Simulation summary

We ran r2SCAN+U on the (001) surface plane of O<sub>5</sub>SiV<sub>2</sub> (Fddd, no. 70) (outermost layer a half layer of V, subsurface 2 O) and found that its μ<sub>loc</sub> (topmost V atoms) is 1.29 μ_B.
We ran r2SCAN on the (001) surface plane of PtV (P4/mmm, no. 123) (outermost layer a half layer of Pt, subsurface V) and found that its μ<sub>loc</sub> (topmost V atoms) is 1.52 μ_B.
When the (102) surface of CeNiGa6 (P4/mmm) (ending in Ga over 2 Ga) is calculated with r2SCAN, the μ<sub>loc</sub> (topmost Ce atoms) is 0.96 μ_B.
We ran r2SCAN+U on the (010) surface plane of silver manganese phosphate (P-1, no. 2) (outermost layer Ag, subsurface O (out of AgO), Ag (out of AgO) and PO) and found that its μ<sub>loc</sub> (topmost Mn atoms) is 4.14 μ_B.
When the (10-10) surface plane of ε-diiron nitride (P-31m, no. 162) (outermost layer Fe<sub>2</sub>N, subsurface Fe<sub>2</sub>N and Fe<sub>2</sub>N) is calculated with r2SCAN, the μ<sub>loc</sub> (topmost Fe atoms) is 2.33 μ_B.
When the (001) surface plane of BaCu<sub>3</sub>O<sub>4</sub> (Cmmm, no. 65) (outermost layer a half layer of Ba, subsurface Cu<sub>3</sub>O<sub>4</sub>) is calculated with r2SCAN, the μ<sub>loc</sub> (topmost Cu atoms) is 0.54 μ_B.
We ran r2SCAN on the (0001) surface plane of F<sub>6</sub>LiRh (R-3, no. 148) (outermost layer a half layer of Li, subsurface 3 F) and found that its μ<sub>loc</sub> (topmost Rh atoms) is 0.96 μ_B.
We ran r2SCAN on the (100) surface of Ba2Ru3O9 (I23) (ending in half a plane of Ba over half a plane of O, half a plane of O, half a plane of Ba and RuO3) and found that its μ<sub>loc</sub> (topmost Ru atoms) is 1.31 μ_B.
We ran r2SCAN on the (100) surface plane of Cu<sub>6</sub>GaO<sub>8</sub> (Fm-3m, no. 225) (outermost layer a half layer of Cu<sub>2</sub>Ga, subsurface 2 O) and found that its μ<sub>loc</sub> (topmost Cu atoms) is 0.12 μ_B.
When the (10-11) surface of Fe7Co (R-3m) (ending in half a plane of Fe over Fe, Fe, Fe and Co) is calculated with r2SCAN, the μ<sub>loc</sub> (topmost Fe atoms) is 3.08 μ_B and the μ<sub>loc</sub> (topmost Co atoms) is 1.96 μ_B.
When the (100) surface plane of CrNb<sub>2</sub>Se<sub>4</sub> (C2/m, no. 12) (outermost layer a half layer of Cr, subsurface Se) is calculated with r2SCAN, the μ<sub>loc</sub> (topmost Cr atoms) is 3.59 μ_B.
We ran r2SCAN on the (001) surface plane of Ba<sub>12</sub>O<sub>19</sub>V<sub>4</sub> (C2/m, no. 12) (outermost layer a half layer of Ba<sub>2</sub>O, subsurface Ba) and found that its μ<sub>loc</sub> (topmost V atoms) is 0.79 μ_B.
When the (2-1-11) surface plane of Mn<sub>2</sub>Na<sub>14</sub>O<sub>9</sub> (P-3, no. 147) (outermost layer Na, subsurface Na and Na<sub>3</sub>Mn) is calculated with r2SCAN+U, the μ<sub>loc</sub> (topmost Mn atoms) is 3.86 μ_B.
When the (10-11) surface plane of AgNiPt<sub>2</sub> (R-3m, no. 166) (outermost layer a half layer of Ni, subsurface Pt) is calculated with r2SCAN, the μ<sub>loc</sub> (topmost Ni atoms) is 1.02 μ_B.
We ran r2SCAN+U on the (10-10) surface plane of BaF<sub>6</sub>MgNi (P-31c, no. 163) (outermost layer Ni (out of MgNi), subsurface a half layer of F, a half layer of F, Mg (out of MgNi) and Ba<sub>2</sub>F<sub>4</sub>) and found that its μ<sub>loc</sub> (topmost Ni atoms) is 1.66 μ_B.